## La4Ti2Zn2BiAs3O4 [Fmm2]
r2SCAN results
conventional cell volume (Z = 4): 1284 Å³

## Li2LaLuTe4 [P2/m]
AM05 results
unit cell volume (8 atoms): 229.8 Å³